Simulation summary

Crystal	Space group	System	Theory	Result	experimental value
Sr₂PdAu₄Ge₃	No. 115	-	r²SCAN	average volume per atom 21 Å^3/atom	-
Li₂Ga₂SeS₃	No. 5	-	SevenNet-0 (machine-learned potential)	G_Hill 18.03 GPa; Young's modulus E in the Hill approximation 46.40 GPa; ω_max(Γ) of the simulation cell 318.9 cm^-1; alloy formation enthalpy from the I4̄2d parent compounds LiGaS₂ and LiGaSe₂ 3.037 meV atom⁻¹; Voigt-Reuss-Hill Poisson ratio ν_VRH 0.287; longitudinal sound speed in the polycrystalline material 4.346 km s⁻¹	-
La2Pt4InSb3	P-4m2	-	HSE06	calculated band gap Eg 0.0 eV	-
K₂Hg₂Te₂S	No. 12	-	r²SCAN+rVV10	CBM effective mass 0.27 m0	-
Tl₂HgPdF₆	No. 225	-	r²SCAN	electric field gradient Vzz at Tl -0.25 ×10²¹ V/m²; Tl-site field-gradient asymmetry parameter 0.00; electric field gradient Vzz at F 12.9 ×10²¹ V/m²; F-site field-gradient asymmetry parameter 0.00	-
Ca₂CdP₂	No. 36	CB electrons	r²SCAN + spin-orbit coupling	Seebeck coefficient α for a doping density of 1e+18/cm³ at 300 K -476 uV/K; Seebeck coefficient α for a doping density of 1e+19/cm³ at 300 K -284 uV/K; Seebeck coefficient α for a doping density of 1e+20/cm³ at 300 K -136 uV/K; Seebeck coefficient α for a doping density of 1e+21/cm³ at 300 K -42 uV/K	-
KCdPuCl6	P-31c	-	r²SCAN+rVV10	conduction-band density-of-states effective mass 18 m0; electron effective density of states (Nc) at 300 K 1.9e+21 cm⁻³; splitting between the lowest CB and the next like-spin CB 0.00 eV; energy distance to the bottom of the conduction band of opposite spin 1.49 eV; hole DOS mass mdh 25 m0; effective density of states for holes at T = 300 K 3.1e+21 cm⁻³	-
YScNiPt	No. 216	-	r²SCAN	density of states at the Fermi level 0.61 per eV per atom	-
ScMg₃Pd₂	No. 26	-	r²SCAN	ωp 4.38 eV; rms Fermi velocity ⟨v_F²⟩^(1/2) 5.00 ×10⁵ m/s; ρλ 14.2 ×10⁻¹⁶ Ω m²; minimum plasma frequency 3.91 eV; maximum plasma frequency 5.01 eV; ρ × λ (best axis) 10.5 ×10⁻¹⁶ Ω m²	-
TiRh₂Si	No. 139	(1 0 0) surface, 5.9 Å thick	r²SCAN+SOC	calculated band gap Eg 0.0 eV	-
NaBeSb	No. 194	T = 600 K	r²SCAN	third-order force as a percentage of the second-order force for classical thermal displacements 26; percentage of the inverse lifetime of heat-carrying phonons due to four-phonon collisions 37; percent of lattice heat conduction due to interband phonon tunneling 3	-
Sc₃In₃AlN₇	No. 160	-	MACE-MPA-0 (machine-learned potential)	min. optical phonon freq. at Γ (imag. as negative) 64.64 cm^-1	-
Ga11Ta5O10	Cmmm	-	the learned potential PET-MAD, at its own relaxed structure and not DFT's	V0 (MLIP-relaxed structure) 16.32 Å^3/atom; formation energy from a machine learning potential at its own optimized geometries -1.570 eV atom⁻¹; machine-learned force field energy above the hull of competing phases at MLFF-optimised geometries 131 meV atom⁻¹	-
Nb₃S₅	No. 1	(1 0 0) surface, top layer Nb, then S, S, NbS, S and NbS	r²SCAN	electron work function 4.6 eV	-
KGeVTe₃	No. 11	-	r²SCAN + spin-orbit coupling	orbital magnetic moment of vanadium with spins along the b axis -0.009 μB	-
modified spinel Zn₂SiO₄	-	-	GW (G0W0@r²SCAN)	calculated direct band gap 5.15 eV; QP weight at the VBM 0.79; quasi-particle pole strength at the conduction band bottom 0.85; calculated E_gap with SO coupling 4.94 eV; calculated lowest direct bandgap including spin-orbit interaction 5.15 eV	Zn2SiO4 (willemite, R-3): band gap 5.4 eV